Calculated properties

Compound & Symmetry & Case & Method & Remark & Result \\
\hline
K2SnTe3 (potassium tin telluride) & P-1 & (111) surface & band alignment in G0W0 (on r2SCAN's bands) & about 0.8 eV less on a face of like energy & surface ionisation energy by G0W0 5.49 eV; surface electron affinity by G0W0 at the most stable face 4.09 eV \\
MgCN2 (magnesium carbodiimide) & R-3m & (01-12) surface & band alignment in G0W0 (on r2SCAN's bands) & - & surface ionisation energy by G0W0 7.19 eV; surface electron affinity by G0W0 at the most stable face 0.46 eV \\
ordered Mg0.75Hg0.25Te(110) surface & I-42m & against: water & band alignment in G0W0 (on r2SCAN's bands) & about 0.5 eV more on a face of like energy & surface ionisation energy by G0W0 6.84 eV; surface electron affinity by G0W0 4.03 eV; margin for making oxygen at pH 7 by G0W0 1.59 eV \\
AsSe2S(011) surface & P1 & - & G0W0 from r2SCAN, with the vacuum from r2SCAN & - & surface ionisation energy by G0W0 6.60 eV; surface electron affinity by G0W0 4.22 eV \\